{"formula": "GdAlO3", "sg": "Pm-3m", "xc": "DFT (r2SCAN)", "nearest neighbours (Al–O) [Å]": 1.85, "nearest neighbours (Gd–O) [Å]": 2.62}
{"formula": "Ba5Pt2Au2", "sg": "Cmce", "xc": "DFT (r2SCAN)", "nearest neighbours (Pt–Pt) [Å]": 3.01, "nearest neighbours (Ba–Pt) [Å]": 3.31, "nearest neighbours (Ba–Au) [Å]": 3.34}
{"formula": "Fe₂CoAl", "sg": "F4̄3m", "xc": "DFT (r2SCAN)", "nearest neighbours (Fe–Al) [Å]": 2.47, "nearest neighbours (Fe–Co) [Å]": 2.47}
{"formula": "BaCuRuF₇", "sg": "Cc", "xc": "DFT (r2SCAN)", "nearest neighbours (Cu–F) [Å]": 1.86, "nearest neighbours (Ru–F) [Å]": 1.94, "nearest neighbours (Ba–F) [Å]": 2.66}
{"formula": "Cs₄La₃PaS₈", "sg": "R3̄m", "xc": "r²SCAN+rVV10", "nearest neighbours (Pa–S) [Å]": 2.80, "nearest neighbours (La–S) [Å]": 2.90, "nearest neighbours (Cs–S) [Å]": 3.48}
{"formula": "RbScF₄", "sg": "Cmcm", "xc": "DFT (r2SCAN)", "nearest neighbours (Sc–F) [Å]": 1.95, "nearest neighbours (Rb–F) [Å]": 2.74}
{"formula": "LiCuF₃", "sg": "Cc", "xc": "DFT (r2SCAN)", "nearest neighbours (Cu–F) [Å]": 1.88, "nearest neighbours (Li–F) [Å]": 1.90}
{"formula": "Cu12VAs3S16", "sg": "R3c", "xc": "DFT (r2SCAN)", "nearest neighbours (As–S) [Å]": 2.19, "nearest neighbours (V–S) [Å]": 2.19, "nearest neighbours (Cu–S) [Å]": 2.26}
{"formula": "HgCd3O4", "sg": "Pmn21", "xc": "DFT (r2SCAN)", "nearest neighbours (Cd–O) [Å]": 2.18, "nearest neighbours (Hg–O) [Å]": 2.25}
{"formula": "C₆H₄N₃NaO₃S", "sg": "P2₁/c", "xc": "r²SCAN+rVV10", "nearest neighbours (C–H) [Å]": 1.08, "nearest neighbours (N–N) [Å]": 1.13, "nearest neighbours (C–C) [Å]": 1.38, "nearest neighbours (O–S) [Å]": 1.46, "nearest neighbours (Na–O) [Å]": 2.26}
{"formula": "BaCaPt₂Sn₄", "sg": "Amm2", "xc": "DFT (r2SCAN)", "nearest neighbours (Pt–Sn) [Å]": 2.75, "nearest neighbours (Ba–Pt) [Å]": 3.27, "nearest neighbours (Ca–Pt) [Å]": 3.27}
{"formula": "Na2GaCrF8", "sg": "Cmmm", "xc": "r²SCAN+U", "nearest neighbours (Ga–F) [Å]": 1.82, "nearest neighbours (Cr–F) [Å]": 1.86, "nearest neighbours (Na–F) [Å]": 2.19}
{"formula": "TlCuBr₂F", "sg": "P4/mmm", "xc": "DFT (r2SCAN)", "nearest neighbours (Cu–F) [Å]": 1.93, "nearest neighbours (Cu–Br) [Å]": 2.68, "nearest neighbours (Tl–Br) [Å]": 3.30}
{"formula": "Sr₂Pt₄Sn₃Sb", "sg": "P4̄m2", "xc": "DFT (r2SCAN)", "nearest neighbours (Pt–Sn) [Å]": 2.66, "nearest neighbours (Pt–Sb) [Å]": 2.70, "nearest neighbours (Sr–Pt) [Å]": 3.48}
{"formula": "YSc3Cu2", "sg": "Pmc21", "xc": "DFT (r2SCAN)", "nearest neighbours (Sc–Cu) [Å]": 2.60, "nearest neighbours (Y–Cu) [Å]": 2.90}
{"formula": "Rb₃Ac₃PuO₈", "sg": "R3̄m", "xc": "r²SCAN+U", "nearest neighbours (Pu–O) [Å]": 2.28, "nearest neighbours (Ac–O) [Å]": 2.51, "nearest neighbours (Rb–O) [Å]": 3.01}
{"formula": "NbNi4In", "sg": "Cmcm", "xc": "DFT (r2SCAN)", "nearest neighbours (Ni–Ni) [Å]": 2.45, "nearest neighbours (Nb–Ni) [Å]": 2.50, "nearest neighbours (Ni–In) [Å]": 2.63}
{"formula": "K₂PbMgO₄", "sg": "P2/m", "xc": "DFT (r2SCAN)", "nearest neighbours (Pb–O) [Å]": 2.14, "nearest neighbours (Mg–O) [Å]": 2.15, "nearest neighbours (K–O) [Å]": 2.68}
{"formula": "CaCoRuC2", "sg": "I-4m2", "xc": "DFT (r2SCAN)", "nearest neighbours (Co–C) [Å]": 1.99, "nearest neighbours (Ru–C) [Å]": 1.99, "nearest neighbours (Ca–C) [Å]": 3.00}
{"formula": "Ca₈Mg₂Ir", "sg": "C2/m", "xc": "DFT (r2SCAN)", "nearest neighbours (Ca–Ir) [Å]": 2.80, "nearest neighbours (Ca–Ca) [Å]": 3.24, "nearest neighbours (Ca–Mg) [Å]": 3.40}
{"formula": "LiOsF₆", "sg": "R3̄", "xc": "DFT (r2SCAN)", "nearest neighbours (Os–F) [Å]": 1.89, "nearest neighbours (Li–F) [Å]": 2.01}
{"formula": "Cs₉Tl₄O₃", "sg": "I23", "xc": "DFT (r2SCAN)", "nearest neighbours (Cs–O) [Å]": 2.85, "nearest neighbours (Tl–Tl) [Å]": 3.15}
{"formula": "RaCuTe₂O₇", "sg": "Ama2", "xc": "DFT (r2SCAN)", "nearest neighbours (Te–O) [Å]": 1.87, "nearest neighbours (Cu–O) [Å]": 1.94, "nearest neighbours (Ra–O) [Å]": 2.82}
{"formula": "RaGdF₅", "sg": "C2/c", "xc": "DFT (r2SCAN)", "nearest neighbours (Gd–F) [Å]": 2.28, "nearest neighbours (Ra–F) [Å]": 2.76}